First-principles data

monoclinic Cd3PbTeSSe2 (#8) / PBEsol+D3(BJ) / unit cell volume (16 atoms): 442.7 Å³ / volume per atom: 27.67 Å³
cubic Nb<sub>4</sub>Mn<sub>4</sub>Ni<sub>4</sub>Al<sub>3</sub>Ga (#215) / r2SCAN meta-GGA / unit cell volume: 210.6 Å³ / number of formula units Z: 1
tetragonal CeCu2Si2 (I4/mmm) / r2SCAN meta-GGA / unit cell volume (10 atoms): 164.0 Å³ / volume per atom: 16.40 Å³
tetragonal CaAgSn<sub>2</sub> (#129) / r2SCAN meta-GGA / unit cell volume: 198.6 Å³ / number of formula units Z: 2 / volume per atom: 24.82 Å³